Simulation summary

[r2SCAN] AlCuNiZr (space group P6₃mc): Al 3p orbital occupancy per atom = 2.6, EF-referenced center of mass of the occupied Al 3p partial DOS = -3.00 eV
[r²SCAN+rVV10] GeSb2Te4 (space group R3m), at 300 K: frequency ω at which the normalized cumulative κL reaches 50% = 36 cm⁻¹, frequency ω at which the normalized cumulative κL reaches 90% = 87 cm⁻¹
[HSE06] CaCdSn2Se4 (space group P2/m), In on Sn's site, site 1f at 0 0.5 0.5: (+1/0) donor level above the valence band = 0.27 eV, (+1/0) donor level below the conduction band = 0.00 eV
[r²SCAN+rVV10] AuSn (101̄1) [P6₃/mmc]/Cu (100) [Fm3̄m] junction, coincidence cell 3: interfacial work of separation = 2.33 J m-2, minimum atom–atom distance between film and substrate = 2.56 angstrom, contact potential difference Φ(AuSn) − Φ(Cu) = -0.110 eV
[r2SCAN] Fe₈VY₃ (space group R3m) (remark: metallic, and in good metals electrons carry most of the heat): Pugh's ductility index (B/G) = 1.73, vl = 5.30 km/s, transverse sound velocity = 3.03 km/s, vm = 3.37 km/s, Debye temperature = 399 K, κph,min = 1.0 W m⁻¹ K⁻¹
[r2SCAN] Al₂GeZr (space group I4/mmm): EFG tensor eigenvalue Vzz for Zr = -4.53 ×10²¹ V/m², Zr-site field-gradient asymmetry parameter = 0.00, size of the Zr NMR quadrupolar coupling CQ = 19.3 MHz, highest NQR transition frequency for Zr = 5.79 MHz, EFG tensor eigenvalue Vzz for Al = 0.41 ×10²¹ V/m², Al-site field-gradient asymmetry parameter = 0.00
[HSE06] Ca₂MoO₅ (space group C2), at 6 GPa: calculated minimum direct band gap = 4.695 eV
[r²SCAN+rVV10] altaite (PbTe), at 300 K: κph = 1.9 W m⁻¹ K⁻¹, lattice thermal conductivity without isotope scattering = 1.9 W m⁻¹ K⁻¹, lattice thermal conductivity κL for 100 nm grains = 1.6 W m⁻¹ K⁻¹, lattice contribution to the thermal diffusivity = 1.5 mm²/s, isochoric volumetric heat capacity = 1.20 MJ/(m³ K), heat-capacity-weighted mean anharmonic linewidth relative to frequency (%) = 5.0; vs observed: thermal conductivity 0.024 W/(cm K) (273 K)
[r2SCAN] Mo₇W₅ (space group P2/m): L* (CIELAB colour) = 80, a* coordinate in CIELAB color space = 1, CIELAB yellow-blue coordinate b* = 1, chroma in the CIE L*a*b* colour space = 1
[r2SCAN] Y2NbIr4Ga3 (space group P-4m2): ωp = 2.95 eV, rms Fermi velocity ⟨v_F²⟩^(1/2) = 3.19 ×10⁵ m/s, product of resistivity and mean free path = 18.7 ×10⁻¹⁶ Ω m², ħω_p,min = 2.51 eV, highest plasma frequency ωp in any direction = 3.15 eV, resistivity scaling figure of merit ρλ for the best axis = 16.2 ×10⁻¹⁶ Ω m²
[r²SCAN+U+rVV10] Cl₉Cs₃HgMn₂ (space group R3̄m): E_form = -1.79 eV per atom
[r2SCAN] GeSe₂Y₃ (space group Immm): ρ(300 K) for 8 nm × 8 nm wire (r2SCAN, SOC-corrected where applicable) = 33.0 μΩ·cm, Drude relaxation time at room temperature (r2SCAN, with any spin-orbit correction) = 15.0 fs, ρph(77 K) from Ziman's formula (r2SCAN, with any SOC correction) = 3.00 μΩ·cm, Drude plasma frequency calculated with r2SCAN = 4.04 eV, (1/ρ)(dρ/dT) of the phonon-limited resistivity at room temperature in r2SCAN with any SOC correction = 0.362 % per K, ratio of worst-direction to best-direction resistivity in r2SCAN, after any SOC correction = 1.23